Computed values

Ca3Si2O7 (space group P21/c), Ca(2p3/2) photoemission peak by HSE06 -> BE relative to the VBM 342.99 eV
WSc6O12 (space group R-3), O(1s) photoemission peak, reference: IrO2, in space group 136 by r2SCAN -> BE relative to the VBM 527.65 eV, shift in binding energy -2.35 eV, initial-state BE shift -3.79 eV, screening contribution to ΔEB 1.44 eV
ordered Ga0.25Al0.75As (space group P-43m), Ga(2p3/2) photoemission peak by HSE06 -> BE relative to the VBM 1113.48 eV
trigonal NbLiO3, O(1s) photoemission peak by HSE06 -> BE relative to the VBM 526.08 eV
Cs4SnO4 (space group P21/c), Sn 3d core level, reference: white tin, in space group 141 by r2SCAN -> BE relative to the VBM 483.98 eV, shift in binding energy -0.92 eV, initial-state BE shift -2.87 eV, screening contribution to ΔEB 1.96 eV
NiSrO3 (space group P63mc), Sr(3d5/2) photoemission peak by r²SCAN+U -> BE relative to the VBM 131.90 eV
zircon-type HfSiO4, Hf(4f) photoemission peak, reference: hafnium, in space group 194 by r2SCAN -> BE relative to the VBM 14.70 eV, shift in binding energy 0.50 eV, initial-state BE shift -1.66 eV, screening contribution to ΔEB 2.15 eV
Mg9Si5 (space group P63/m), Mg 2p core level, reference: magnesium, in space group 194 by r2SCAN -> BE relative to the VBM 50.02 eV, initial-state BE shift 0.15 eV
CaSn2O3 (space group Pnma), Ca 2p core level, reference: calcium, in space group 225 by r2SCAN -> BE relative to the VBM 344.99 eV, shift in binding energy -1.21 eV, initial-state BE shift -3.53 eV, screening contribution to ΔEB 2.32 eV
BaMn2P4O14 (space group P-1), O(1s) photoemission peak by r²SCAN+U -> BE relative to the VBM 529.87 eV
alpha-cristobalite SiO2, O(1s) photoemission peak by HSE06 -> BE relative to the VBM 528.10 eV
gurimite (V2Ba3O8), O(1s) photoemission peak, reference: IrO2, in space group 136 by r2SCAN -> BE relative to the VBM 527.63 eV, shift in binding energy -2.37 eV, initial-state BE shift -3.73 eV, screening contribution to ΔEB 1.36 eV